First-principles data

When Au₂IBr (R3, #146) is calculated with optB86b-vdW, the volume of the unit cell (hexagonal axes) is 1219 Å³, the number of formula units Z is 9 and the volume per atom is 33.85 Å³.